Calculated properties

Within r2SCAN+rVV10, GaS monolayer contacted by Au(111) is found to have a work of adhesion W_adh for rigid separation of 0.465 J m-2, an out-of-plane spacing between the 2D layer and the electrode of 2.96 Å, a work function Φ of the contact of 5.18 eV and a vacuum level shift on adding the 2D layer of -0.776 eV.
Within r2SCAN+rVV10, MoSe2 monolayer contacted by NbS2 is found to have a work of adhesion W_adh for rigid separation of 0.372 J m-2, an out-of-plane spacing between the 2D layer and the electrode of 3.16 Å, a work function Φ of the contact of 6.29 eV and a vacuum level shift on adding the 2D layer of -0.714 eV.
ZrS2 monolayer contacted by Sb(0001) was studied in r2SCAN+rVV10, where its work of adhesion W_adh for rigid separation equals 0.283 J m-2, its out-of-plane spacing between the 2D layer and the electrode equals 3.27 Å and its work function Φ of the contact equals 4.20 eV.
monolayer WSSe (S side down) on TiS2 was studied in r2SCAN+rVV10, where its work of adhesion W_adh for rigid separation equals 0.282 J m-2, its out-of-plane spacing between the 2D layer and the electrode equals 3.29 Å, its work function Φ of the contact equals 5.98 eV and its vacuum level shift on adding the 2D layer equals -0.939 eV.
ZrS3 monolayer contacted by W(110) was studied in r2SCAN+rVV10 (remark: the sheet didn't stay whole), where its work of adhesion W_adh for rigid separation equals 4.284 J m-2, its out-of-plane spacing between the 2D layer and the electrode equals 1.894 Å, its work function Φ of the contact equals 4.996 eV and its vacuum level shift on adding the 2D layer equals -0.276 eV.
Within r2SCAN+rVV10, h-BN monolayer contacted by Ni(100) is found to have a work of adhesion W_adh for rigid separation of 0.680 J m-2, an out-of-plane spacing between the 2D layer and the electrode of 2.623 Å, a work function Φ of the contact of 5.090 eV and a vacuum level shift on adding the 2D layer of -1.550 eV.
Within r2SCAN+rVV10, BiOCl monolayer contacted by Ni(111) is found to have a work of adhesion W_adh for rigid separation of 0.529 J m-2, an out-of-plane spacing between the 2D layer and the electrode of 2.445 Å, a work function Φ of the contact of 4.967 eV and a vacuum level shift on adding the 2D layer of -0.665 eV.
PtTe2 monolayer contacted by Nb2CS2 was studied in r2SCAN+rVV10, where its work of adhesion W_adh for rigid separation equals 0.345 J m-2, its out-of-plane spacing between the 2D layer and the electrode equals 3.28 Å, its work function Φ of the contact equals 5.82 eV and its vacuum level shift on adding the 2D layer equals -0.916 eV.
monolayer α-In2Se3 (tetrahedral In down) on Cu(110) was studied in r2SCAN+rVV10, where its work of adhesion W_adh for rigid separation equals 0.904 J m-2, its out-of-plane spacing between the 2D layer and the electrode equals 2.31 Å, its work function Φ of the contact equals 4.48 eV and its vacuum level shift on adding the 2D layer equals 1.04 eV.
PtTe2 monolayer contacted by TiTe2 was studied in r2SCAN+rVV10, where its work of adhesion W_adh for rigid separation equals 0.277 J m-2, its out-of-plane spacing between the 2D layer and the electrode equals 3.556 Å, its work function Φ of the contact equals 5.032 eV and its vacuum level shift on adding the 2D layer equals -0.289 eV.
HfS2 monolayer contacted by Sc(0001) was studied in r2SCAN+rVV10, where its work of adhesion W_adh for rigid separation equals 2.527 J m-2, its out-of-plane spacing between the 2D layer and the electrode equals 1.989 Å, its work function Φ of the contact equals 3.617 eV and its vacuum level shift on adding the 2D layer equals 1.485 eV.
Within r2SCAN+rVV10, monolayer PdSe2 on Ti2CCl2 is found to have a work of adhesion W_adh for rigid separation of 0.233 J m-2, an out-of-plane spacing between the 2D layer and the electrode of 3.26 Å, a work function Φ of the contact of 4.63 eV and a vacuum level shift on adding the 2D layer of 0.103 eV.